Calculated properties

Within HSE06+SOC, holes in Cd(CH4N2S)2(SCN)2·2H2O (space group P-1) (remark: The holes are so heavy that they may hop rather than move in bands, which the calculation assumes) is found to have a S (600 K, doping 1e+18 cm⁻³) of 733 μV/K, a S (600 K, doping 1e+19 cm⁻³) of 535 μV/K, a S (600 K, doping 1e+20 cm⁻³) of 335 μV/K and a S (600 K, doping 1e+21 cm⁻³) of 128 μV/K.
Electrons as charge carriers in Ba8SrB6N12 (space group Pm-3m, No. 221) was studied in HSE06+SOC, where its S (600 K, doping 1e+18 cm⁻³) equals -503 μV/K, its S (600 K, doping 1e+19 cm⁻³) equals -311 μV/K, its S (600 K, doping 1e+20 cm⁻³) equals -166 μV/K and its S (600 K, doping 1e+21 cm⁻³) equals -90 μV/K.
Holes in BiGa2O2(AsO4) (space group C2/c) was studied in r²SCAN+SOC, where its S (600 K, doping 1e+18 cm⁻³) equals 775 μV/K, its S (600 K, doping 1e+19 cm⁻³) equals 576 μV/K, its S (600 K, doping 1e+20 cm⁻³) equals 378 μV/K and its S (600 K, doping 1e+21 cm⁻³) equals 184 μV/K.
Holes in Ba3SrSi2O8 (space group P-3m1) was studied in r²SCAN+SOC, where its S (600 K, doping 1e+18 cm⁻³) equals 814 μV/K, its S (600 K, doping 1e+19 cm⁻³) equals 616 μV/K, its S (600 K, doping 1e+20 cm⁻³) equals 417 μV/K and its S (600 K, doping 1e+21 cm⁻³) equals 220 μV/K.
Within HSE06+SOC, p-type conduction in CdAlSbSe (space group R3m, No. 160) is found to have a S (600 K, doping 1e+18 cm⁻³) of 474 μV/K, a S (600 K, doping 1e+19 cm⁻³) of 282 μV/K, a S (600 K, doping 1e+20 cm⁻³) of 130 μV/K and a S (600 K, doping 1e+21 cm⁻³) of 51 μV/K.
Within HSE06+SOC, p-type conduction in SbF5 (space group C2/c, No. 15) (remark: The holes are so heavy that they may hop rather than move in bands, which the calculation assumes) is found to have a S (600 K, doping 1e+18 cm⁻³) of 864 μV/K, a S (600 K, doping 1e+19 cm⁻³) of 665 μV/K, a S (600 K, doping 1e+20 cm⁻³) of 467 μV/K and a S (600 K, doping 1e+21 cm⁻³) of 266 μV/K.
Electrons as charge carriers in Bi(CO3)F (space group P-62m, No. 189) was studied in r²SCAN+SOC, where its S (600 K, doping 1e+18 cm⁻³) equals -656 μV/K, its S (600 K, doping 1e+19 cm⁻³) equals -458 μV/K, its S (600 K, doping 1e+20 cm⁻³) equals -264 μV/K and its S (600 K, doping 1e+21 cm⁻³) equals -110 μV/K.
Electrons as charge carriers in Zn2NBr (space group Pna21, No. 33) was studied in HSE06+SOC, where its S (600 K, doping 1e+18 cm⁻³) equals -400 μV/K, its S (600 K, doping 1e+19 cm⁻³) equals -210 μV/K and its S (600 K, doping 1e+20 cm⁻³) equals -69 μV/K.
Within HSE06+SOC, holes in SrCa3S4 (space group Cmmm) is found to have a S (600 K, doping 1e+18 cm⁻³) of 639 μV/K, a S (600 K, doping 1e+19 cm⁻³) of 441 μV/K, a S (600 K, doping 1e+20 cm⁻³) of 253 μV/K and a S (600 K, doping 1e+21 cm⁻³) of 107 μV/K.
Within r²SCAN+SOC, holes in La4N2S3 (space group C2/m) is found to have a S (600 K, doping 1e+18 cm⁻³) of 714 μV/K, a S (600 K, doping 1e+19 cm⁻³) of 516 μV/K, a S (600 K, doping 1e+20 cm⁻³) of 322 μV/K and a S (600 K, doping 1e+21 cm⁻³) of 152 μV/K.
P-type conduction in YInSeS (space group P-6m2, No. 187) was studied in HSE06+SOC, where its S (600 K, doping 1e+18 cm⁻³) equals 430 μV/K, its S (600 K, doping 1e+19 cm⁻³) equals 238 μV/K and its S (600 K, doping 1e+20 cm⁻³) equals 83 μV/K.
P-type conduction in BiP3O9 (space group C2221, No. 20) was studied in HSE06+SOC, where its S (600 K, doping 1e+18 cm⁻³) equals 781 μV/K, its S (600 K, doping 1e+19 cm⁻³) equals 583 μV/K, its S (600 K, doping 1e+20 cm⁻³) equals 384 μV/K and its S (600 K, doping 1e+21 cm⁻³) equals 186 μV/K.
Electrons as charge carriers in BaLaCuTe2Se (space group Cmcm, No. 63) was studied in r²SCAN+SOC (remark: The undoped crystal's own electrons and holes change the coefficient by 10 μV/K or more up to 10¹⁸ per cm³ at 900 K, and the second set's often at heavier doping and lower temperature too. Those values hang on the gap, and on giving electrons and holes the same relaxation time. r2SCAN usually makes a gap too narrow. HSE06 gives these bands a gap of 1.22 eV), where its S (600 K, doping 1e+18 cm⁻³) equals -512 μV/K, its S (600 K, doping 1e+19 cm⁻³) equals -316 μV/K and its S (600 K, doping 1e+20 cm⁻³) equals -138 μV/K.
Electrons as charge carriers in DyCuPb (space group P63mc, No. 186) was studied in r²SCAN+SOC (remark: The undoped crystal's own electrons and holes change the coefficient by 10 μV/K or more up to 10²¹ per cm³ at 300 K, up to 10²¹ at 600 K and up to 10²¹ at 900 K, and the second set's often at heavier doping and lower temperature too. Those values hang on the overlap, and on giving electrons and holes the same relaxation time. r2SCAN can close a real gap. In the DFT code and without spin-orbit coupling, HSE06 gives these bands no gap), where its S (600 K, doping 1e+18 cm⁻³) equals -27 μV/K, its S (600 K, doping 1e+19 cm⁻³) equals -27 μV/K, its S (600 K, doping 1e+20 cm⁻³) equals -28 μV/K and its S (600 K, doping 1e+21 cm⁻³) equals -29 μV/K.
Holes in YPtSb (space group F-43m) was studied in r²SCAN+SOC (remark: The undoped crystal's own electrons and holes change the coefficient by 10 μV/K or more up to 10¹⁸ per cm³ at 600 K and up to 10¹⁹ at 900 K, and the second set's often at heavier doping and lower temperature too. Those values hang on the gap, and on giving electrons and holes the same relaxation time. HSE06 gives these bands a gap of 0.58 eV), where its S (600 K, doping 1e+18 cm⁻³) equals 232 μV/K, its S (600 K, doping 1e+19 cm⁻³) equals 257 μV/K and its S (600 K, doping 1e+20 cm⁻³) equals 108 μV/K.
Electrons in Ag6SiO4(SO4) (space group I41/amd) was studied in r²SCAN+SOC (remark: The undoped crystal's own electrons and holes change the coefficient by 10 μV/K or more up to 10¹⁹ per cm³ at 300 K, up to 10²⁰ at 600 K and up to 10²⁰ at 900 K, and the second set's often at heavier doping and lower temperature too. Those values hang on the gap, and on giving electrons and holes the same relaxation time. r2SCAN usually makes a gap too narrow. HSE06 gives these bands a gap of 0.90 eV), where its S (600 K, doping 1e+18 cm⁻³) equals -79 μV/K, its S (600 K, doping 1e+19 cm⁻³) equals -105 μV/K, its S (600 K, doping 1e+20 cm⁻³) equals -142 μV/K and its S (600 K, doping 1e+21 cm⁻³) equals -45 μV/K.
Holes in NaGaO2 (space group Pna21) was studied in HSE06+SOC, where its S (600 K, doping 1e+18 cm⁻³) equals 792 μV/K, its S (600 K, doping 1e+19 cm⁻³) equals 594 μV/K, its S (600 K, doping 1e+20 cm⁻³) equals 397 μV/K and its S (600 K, doping 1e+21 cm⁻³) equals 211 μV/K.
Electrons in SrYCuTeS2 (space group Cmcm) was studied in r²SCAN+SOC (remark: The undoped crystal's own electrons and holes change the coefficient by 10 μV/K or more up to 10¹⁸ per cm³ at 900 K, and the second set's often at heavier doping and lower temperature too. Those values hang on the gap, and on giving electrons and holes the same relaxation time. r2SCAN usually makes a gap too narrow. HSE06 gives these bands a gap of 1.42 eV), where its S (600 K, doping 1e+18 cm⁻³) equals -573 μV/K, its S (600 K, doping 1e+19 cm⁻³) equals -375 μV/K, its S (600 K, doping 1e+20 cm⁻³) equals -187 μV/K and its S (600 K, doping 1e+21 cm⁻³) equals -52 μV/K.
Holes in Mg4TiN4 (space group P-1) was studied in HSE06+SOC, where its S (600 K, doping 1e+18 cm⁻³) equals 785 μV/K, its S (600 K, doping 1e+19 cm⁻³) equals 586 μV/K, its S (600 K, doping 1e+20 cm⁻³) equals 388 μV/K and its S (600 K, doping 1e+21 cm⁻³) equals 192 μV/K.
Within r²SCAN+SOC, electrons as charge carriers in HgP2 (space group Pna21, No. 33) is found to have a S (600 K, doping 1e+18 cm⁻³) of -664 μV/K, a S (600 K, doping 1e+19 cm⁻³) of -467 μV/K, a S (600 K, doping 1e+20 cm⁻³) of -275 μV/K and a S (600 K, doping 1e+21 cm⁻³) of -115 μV/K.
Electrons as charge carriers in SnNbF7 (space group P21/m, No. 11) was studied in r²SCAN+SOC (remark: The electrons are so heavy that they may hop rather than move in bands, which the calculation assumes), where its S (600 K, doping 1e+18 cm⁻³) equals -830 μV/K, its S (600 K, doping 1e+19 cm⁻³) equals -631 μV/K, its S (600 K, doping 1e+20 cm⁻³) equals -433 μV/K and its S (600 K, doping 1e+21 cm⁻³) equals -236 μV/K.
Within r²SCAN+SOC, electrons as charge carriers in sulvanite-type Cu3VTe4 (space group P-43m, No. 215) (remark: The undoped crystal's own electrons and holes change the coefficient by 10 μV/K or more up to 10¹⁹ per cm³ at 600 K and up to 10²⁰ at 900 K, and the second set's often at heavier doping and lower temperature too. Those values, of which some even have their sign reversed, hang on the gap, and on giving electrons and holes the same relaxation time. r2SCAN usually makes a gap too narrow. HSE06 gives these bands a gap of 1.00 eV) is found to have a S (600 K, doping 1e+18 cm⁻³) of -114 μV/K, a S (600 K, doping 1e+19 cm⁻³) of -596 μV/K, a S (600 K, doping 1e+20 cm⁻³) of -416 μV/K and a S (600 K, doping 1e+21 cm⁻³) of -221 μV/K.
Within r²SCAN+SOC, p-type conduction in proustite (Ag3AsS3) is found to have a S (600 K, doping 1e+18 cm⁻³) of 518 μV/K, a S (600 K, doping 1e+19 cm⁻³) of 322 μV/K, a S (600 K, doping 1e+20 cm⁻³) of 143 μV/K and a S (600 K, doping 1e+21 cm⁻³) of 36 μV/K.
Within r²SCAN+SOC, p-type conduction in HfGe2F8 (space group C2/m, No. 12) is found to have a S (600 K, doping 1e+18 cm⁻³) of 788 μV/K, a S (600 K, doping 1e+19 cm⁻³) of 590 μV/K, a S (600 K, doping 1e+20 cm⁻³) of 392 μV/K and a S (600 K, doping 1e+21 cm⁻³) of 194 μV/K.
Electrons as charge carriers in HfSn2F8 (space group C2/m, No. 12) was studied in HSE06+SOC, where its S (600 K, doping 1e+18 cm⁻³) equals -713 μV/K, its S (600 K, doping 1e+19 cm⁻³) equals -515 μV/K, its S (600 K, doping 1e+20 cm⁻³) equals -317 μV/K and its S (600 K, doping 1e+21 cm⁻³) equals -122 μV/K.
Within r²SCAN+SOC, p-type conduction in Pb2Bi2Se5 (space group P-3m1, No. 164) (remark: The undoped crystal's own electrons and holes change the coefficient by 10 μV/K or more up to 10¹⁸ per cm³ at 300 K, up to 10¹⁹ at 600 K and up to 10²⁰ at 900 K, and the second set's often at heavier doping and lower temperature too. Those values hang on the gap, and on giving electrons and holes the same relaxation time. r2SCAN usually makes a gap too narrow. HSE06 gives these bands a gap of 0.30 eV) is found to have a S (600 K, doping 1e+19 cm⁻³) of 334 μV/K, a S (600 K, doping 1e+20 cm⁻³) of 255 μV/K and a S (600 K, doping 1e+21 cm⁻³) of 96 μV/K.
Within r²SCAN+SOC, electrons in Cs2Te2 (space group Pbam) (remark: The undoped crystal's own electrons and holes change the coefficient by 10 μV/K or more up to 10¹⁸ per cm³ at 900 K, and the second set's often at heavier doping and lower temperature too. Those values hang on the gap, and on giving electrons and holes the same relaxation time. r2SCAN usually makes a gap too narrow. HSE06 gives these bands a gap of 1.74 eV) is found to have a S (600 K, doping 1e+18 cm⁻³) of -694 μV/K, a S (600 K, doping 1e+19 cm⁻³) of -496 μV/K, a S (600 K, doping 1e+20 cm⁻³) of -301 μV/K and a S (600 K, doping 1e+21 cm⁻³) of -123 μV/K.
Electrons in CaSnS2F (space group P4/nmm) was studied in r²SCAN+SOC (remark: The undoped crystal's own electrons and holes change the coefficient by 10 μV/K or more up to 10²¹ per cm³ at 300 K, up to 10²¹ at 600 K and up to 10²¹ at 900 K, and the second set's often at heavier doping and lower temperature too. Those values hang on the overlap, and on giving electrons and holes the same relaxation time. r2SCAN can close a real gap), where its S (600 K, doping 1e+18 cm⁻³) equals -6 μV/K, its S (600 K, doping 1e+19 cm⁻³) equals -6 μV/K and its S (600 K, doping 1e+21 cm⁻³) equals -3 μV/K.
Within r²SCAN+SOC, electrons in ReGaSi (space group P4/nmm) (remark: The undoped crystal's own electrons and holes change the coefficient by 10 μV/K or more up to 10¹⁸ per cm³ at 300 K, up to 10¹⁹ at 600 K and up to 10²⁰ at 900 K, and the second set's often at heavier doping and lower temperature too. Those values hang on the gap, and on giving electrons and holes the same relaxation time. HSE06 gives these bands a gap of 0.63 eV) is found to have a S (600 K, doping 1e+19 cm⁻³) of -233 μV/K, a S (600 K, doping 1e+20 cm⁻³) of -258 μV/K and a S (600 K, doping 1e+21 cm⁻³) of -102 μV/K.
Within HSE06+SOC, electrons as charge carriers in BeGeAsP (space group I212121, No. 24) is found to have a S (600 K, doping 1e+18 cm⁻³) of -549 μV/K, a S (600 K, doping 1e+19 cm⁻³) of -354 μV/K, a S (600 K, doping 1e+20 cm⁻³) of -180 μV/K and a S (600 K, doping 1e+21 cm⁻³) of -73 μV/K.
Within r²SCAN+SOC, electrons as charge carriers in BaSnS3 (space group Pnma, No. 62) (remark: The undoped crystal's own electrons and holes change the coefficient by 10 μV/K or more up to 10¹⁸ per cm³ at 900 K, and the second set's often at heavier doping and lower temperature too. Those values hang on the gap, and on giving electrons and holes the same relaxation time. r2SCAN usually makes a gap too narrow) is found to have a S (600 K, doping 1e+18 cm⁻³) of -624 μV/K, a S (600 K, doping 1e+19 cm⁻³) of -426 μV/K, a S (600 K, doping 1e+20 cm⁻³) of -230 μV/K and a S (600 K, doping 1e+21 cm⁻³) of -59 μV/K.
Electrons in Sr5OS4 (space group I4) was studied in HSE06+SOC, where its S (600 K, doping 1e+18 cm⁻³) equals -600 μV/K, its S (600 K, doping 1e+19 cm⁻³) equals -402 μV/K, its S (600 K, doping 1e+20 cm⁻³) equals -211 μV/K and its S (600 K, doping 1e+21 cm⁻³) equals -58 μV/K.